Computed values

cubic Mg2CoO4 in Fd-3m
functional: r²SCAN+U
unit cell volume (Z = 8): 575.1 Å³
volume per atom: 10.27 Å³

orthorhombic LiTaO3 in Cmcm
functional: PET-OMAD-S (machine-learned potential)
conventional cell volume (Z = 4): 277.1 Å³

monoclinic W2Mo3 in C2/m
functional: GGA-PBEsol
unit cell volume: 155.0 Å³
number of formula units Z: 2

In3GaAs4 in P-43m
functional: AM05
unit cell volume (8 atoms): 218.3 Å³

hexagonal Nd2AuZnSi2 in P-6m2
functional: PET-OMat-S (machine-learned potential)
unit cell volume: 132.0 Å³
number of atoms in the cell: 6

monoclinic BAl3P3As in Pm
functional: HSE
unit cell volume (8 atoms): 149.4 Å³
volume per atom: 18.68 Å³

BaMgZnBi2 in Pnma
functional: r²SCAN+D3
volume of the conventional unit cell (20 atoms): 622.8 Å³

rhombohedral Hg5Se4Te in R3m
functional: HSE
volume of the unit cell (hexagonal axes): 918.6 Å³
number of formula units Z: 3

PbSrHf2O6 in Amm2
functional: GGA-PBE
volume of the unit cell: 290.8 Å³
number of formula units Z: 2

CaCdZnSb2 in P3m1
functional: GGA-PBEsol
conventional cell volume (5 atoms): 132.5 Å³

monoclinic Ag2CoSn in Pm
functional: PET-OMat-S (machine-learned potential)
volume of the unit cell (8 atoms): 139.4 Å³

Mg2RhAl2In in C2/m
functional: GGA-PBEsol
volume of the conventional unit cell: 215.4 Å³
number of formula units Z: 2